NbNi2Zn2 (Cmmm) was studied in r²SCAN, where its V/N equals 14 Å^3/atom.

ScZrZn (P4/nmm) was studied in HSE06, where its V/N equals 21 Å^3/atom.

Within r²SCAN, AmGa4La3O12 (Pm) is found to have a V/N of 12 Å^3/atom.

BaGe2PdSi (I4mm) was studied in r²SCAN, where its V/N equals 21 Å^3/atom.

Within r²SCAN+rVV10, AsCl6HgRb (P312) is found to have a V/N of 31 Å^3/atom.

HfPd15Y4 (P4/mmm) was studied in r²SCAN, where its V/N equals 17 Å^3/atom.

Within vdW-DF-cx, BaHN (Pnma) is found to have a V/N of 17 Å^3/atom.

Within PBEsol, Hf2InC MAX phase (P63/mmc) (at 8 GPa) is found to have a V/N of 16 Å^3/atom.

Cd2SSn4Te5 (P3m1) was studied in PBEsol, where its V/N equals 28 Å^3/atom.

SrYAgSe2S (Cmcm) was studied in r²SCAN, where its V/N equals 25 Å^3/atom.

Within HSE06, SrAg2SnS3Se (P1) (-0.75% uniaxial strain along [010]) is found to have a V/N of 25 Å^3/atom.

Within MACE-MPA-0 (machine-learned potential), NiPt2AgAl4 (Pmmm) (remark: doubtful: it relaxed to a cell whose proportions differ from the given one's by over 8%) is found to have a V/N of 14 Å^3/atom.